{"formula": "Ba2SO", "sg": "Cc", "xc": "DFT-PBEsol", "remark": "doubtful: two programs disagree under PBEsol", "energy relative to the Pnnm ordering [meV/atom]": -9.771}